First-principles data

Formula & Space group & Functional & Result \\
\hline
AgBa4O12Sn3 & Im-3m & r2SCAN & electric field gradient Vzz at Ag 11.7 ×10²¹ V/m²; Ag quadrupolar asymmetry parameter ηQ 0.00; electric field gradient Vzz at Ba -1.52 ×10²¹ V/m²; Ba quadrupolar asymmetry parameter ηQ 0.23; magnitude of the Ba quadrupole coupling constant 8.68 MHz; frequency of the uppermost Ba NQR line 4.38 MHz \\
BaZn2GaSi & I4mm & r2SCAN & electric field gradient Vzz at Si 1.30 ×10²¹ V/m²; Si quadrupolar asymmetry parameter ηQ 0.00 \\
La2Pd5Zn & I4mm & r2SCAN & electric field gradient Vzz at La 6.84 ×10²¹ V/m²; La quadrupolar asymmetry parameter ηQ 0.64; magnitude of the La quadrupole coupling constant 34.1 MHz; frequency of the uppermost La NQR line 6.99 MHz; electric field gradient Vzz at Zn 6.89 ×10²¹ V/m²; Zn quadrupolar asymmetry parameter ηQ 0.00 \\
CdCuGe2O6 & C2/c & r2SCAN+U & electric field gradient Vzz at Ge -6.09 ×10²¹ V/m²; Ge quadrupolar asymmetry parameter ηQ 0.03; magnitude of the Ge quadrupole coupling constant 28.9 MHz; frequency of the uppermost Ge NQR line 4.81 MHz \\
Y3Ir9Sn3Si2 & P-62m & r2SCAN & electric field gradient Vzz at Y 1.15 ×10²¹ V/m²; electric field gradient Vzz at Sn -2.84 ×10²¹ V/m²; Sn quadrupolar asymmetry parameter ηQ 0.80; electric field gradient Vzz at Si -1.74 ×10²¹ V/m²; Si quadrupolar asymmetry parameter ηQ 0.00 \\
Ca2CuAu6 & P-3m1 & r2SCAN & electric field gradient Vzz at Ca 0.58 ×10²¹ V/m²; Ca quadrupolar asymmetry parameter ηQ 0.00; magnitude of the Ca quadrupole coupling constant 0.574 MHz; frequency of the uppermost Ca NQR line 0.123 MHz; electric field gradient Vzz at Cu -3.08 ×10²¹ V/m²; Cu quadrupolar asymmetry parameter ηQ 0.00 \\
Mg3PtAu2Ga3 & P-62m & r2SCAN & electric field gradient Vzz at Mg 0.42 ×10²¹ V/m²; Mg quadrupolar asymmetry parameter ηQ 0.65; magnitude of the Mg quadrupole coupling constant 2.04 MHz; frequency of the uppermost Mg NQR line 0.572 MHz; electric field gradient Vzz at Ga -3.45 ×10²¹ V/m²; Ga quadrupolar asymmetry parameter ηQ 0.63 \\
InGa6Al & Amm2 & r2SCAN & electric field gradient Vzz at In -5.26 ×10²¹ V/m²; In quadrupolar asymmetry parameter ηQ 0.16; magnitude of the In quadrupole coupling constant 98.2 MHz; frequency of the uppermost In NQR line 16.3 MHz; electric field gradient Vzz at Al -0.42 ×10²¹ V/m²; Al quadrupolar asymmetry parameter ηQ 0.10 \\
CrMo4W5 & P4/mmm & r2SCAN & electric field gradient Vzz at Cr -1.92 ×10²¹ V/m²; Cr quadrupolar asymmetry parameter ηQ 0.00; magnitude of the Cr quadrupole coupling constant 6.97 MHz; frequency of the uppermost Cr NQR line 3.48 MHz \\
Au2GeLa & P63/mmc & r2SCAN & electric field gradient Vzz at La -0.62 ×10²¹ V/m²; La quadrupolar asymmetry parameter ηQ 0.00; magnitude of the La quadrupole coupling constant 3.10 MHz; frequency of the uppermost La NQR line 0.665 MHz; electric field gradient Vzz at Ge -7.96 ×10²¹ V/m²; Ge quadrupolar asymmetry parameter ηQ 0.00 \\
Mg2MnPd6 & P42/mnm & r2SCAN & electric field gradient Vzz at Mg -0.28 ×10²¹ V/m²; Mg quadrupolar asymmetry parameter ηQ 0.72; magnitude of the Mg quadrupole coupling constant 1.36 MHz; frequency of the uppermost Mg NQR line 0.376 MHz; electric field gradient Vzz at Mn 1.44 ×10²¹ V/m²; Mn quadrupolar asymmetry parameter ηQ 0.73 \\
MgO6RaSrW & F-43m & r2SCAN & electric field gradient Vzz at Ra 0.00 ×10²¹ V/m²; electric field gradient Vzz at Sr 0.00 ×10²¹ V/m²; electric field gradient Vzz at Mg 0.00 ×10²¹ V/m²; electric field gradient Vzz at W 0.00 ×10²¹ V/m²; electric field gradient Vzz at O -1.47 ×10²¹ V/m²; O quadrupolar asymmetry parameter ηQ 0.88 \\
ZrTiInN & P-3m1 & r2SCAN & electric field gradient Vzz at Zr 2.96 ×10²¹ V/m²; Zr quadrupolar asymmetry parameter ηQ 0.00; magnitude of the Zr quadrupole coupling constant 12.6 MHz; frequency of the uppermost Zr NQR line 3.78 MHz; electric field gradient Vzz at Ti 1.80 ×10²¹ V/m²; Ti quadrupolar asymmetry parameter ηQ 0.00 \\
CaSc2Te4 & P2/m & r2SCAN+rVV10 & electric field gradient Vzz at Ca -0.86 ×10²¹ V/m²; Ca quadrupolar asymmetry parameter ηQ 0.36; magnitude of the Ca quadrupole coupling constant 0.850 MHz; frequency of the uppermost Ca NQR line 0.180 MHz \\
TiRuGa & I4mm & r2SCAN & electric field gradient Vzz at Ti -0.36 ×10²¹ V/m²; Ti quadrupolar asymmetry parameter ηQ 0.00; magnitude of the Ti quadrupole coupling constant 2.16 MHz; frequency of the uppermost Ti NQR line 0.463 MHz; electric field gradient Vzz at Ru -8.21 ×10²¹ V/m²; Ru quadrupolar asymmetry parameter ηQ 0.00 \\
La2Pd3Al5 & Ibam & r2SCAN & electric field gradient Vzz at La -1.79 ×10²¹ V/m²; La quadrupolar asymmetry parameter ηQ 0.28; magnitude of the La quadrupole coupling constant 8.90 MHz; frequency of the uppermost La NQR line 1.89 MHz \\
Bi2CaMn2 & P21/m & r2SCAN & electric field gradient Vzz at Ca -0.56 ×10²¹ V/m²; Ca quadrupolar asymmetry parameter ηQ 0.10; magnitude of the Ca quadrupole coupling constant 0.554 MHz; frequency of the uppermost Ca NQR line 0.119 MHz \\
MgInGe & P-62m & r2SCAN & electric field gradient Vzz at Mg 0.54 ×10²¹ V/m²; Mg quadrupolar asymmetry parameter ηQ 0.41; magnitude of the Mg quadrupole coupling constant 2.59 MHz; frequency of the uppermost Mg NQR line 0.753 MHz; electric field gradient Vzz at In -2.64 ×10²¹ V/m²; In quadrupolar asymmetry parameter ηQ 0.89 \\
CaCo2Ga3 & Cmcm & r2SCAN & electric field gradient Vzz at Ca -2.17 ×10²¹ V/m²; Ca quadrupolar asymmetry parameter ηQ 0.34; magnitude of the Ca quadrupole coupling constant 2.14 MHz; frequency of the uppermost Ca NQR line 0.454 MHz; electric field gradient Vzz at Co -1.13 ×10²¹ V/m²; Co quadrupolar asymmetry parameter ηQ 0.36 \\
BFeSr & P4/nmm & r2SCAN+rVV10 & electric field gradient Vzz at B 1.31 ×10²¹ V/m²; B quadrupolar asymmetry parameter ηQ 0.00; magnitude of the B quadrupole coupling constant 1.29 MHz; frequency of the uppermost B NQR line 0.644 MHz \\
Al2FeMn & I4/mmm & r2SCAN & electric field gradient Vzz at Mn 5.26 ×10²¹ V/m²; Mn quadrupolar asymmetry parameter ηQ 0.00; magnitude of the Mn quadrupole coupling constant 41.9 MHz; frequency of the uppermost Mn NQR line 12.6 MHz; electric field gradient Vzz at Fe 2.18 ×10²¹ V/m²; Fe quadrupolar asymmetry parameter ηQ 0.00 \\
lead fluoride sulfate & C2/c & r2SCAN & electric field gradient Vzz at Pb 4.32 ×10²¹ V/m²; Pb quadrupolar asymmetry parameter ηQ 0.61; electric field gradient Vzz at S 1.12 ×10²¹ V/m²; S quadrupolar asymmetry parameter ηQ 0.82; magnitude of the S quadrupole coupling constant 1.87 MHz; frequency of the uppermost S NQR line 1.04 MHz \\
MgP2Ru2 & I4/mmm & r2SCAN & electric field gradient Vzz at Mg -0.76 ×10²¹ V/m²; Mg quadrupolar asymmetry parameter ηQ 0.00; magnitude of the Mg quadrupole coupling constant 3.68 MHz; frequency of the uppermost Mg NQR line 1.10 MHz; electric field gradient Vzz at Ru -0.09 ×10²¹ V/m²; Ru quadrupolar asymmetry parameter ηQ 0.00 \\
MoS2Se6W3 & P3m1 & r2SCAN+rVV10 & electric field gradient Vzz at Mo -6.52 ×10²¹ V/m²; Mo quadrupolar asymmetry parameter ηQ 0.00; magnitude of the Mo quadrupole coupling constant 3.47 MHz; frequency of the uppermost Mo NQR line 1.04 MHz \\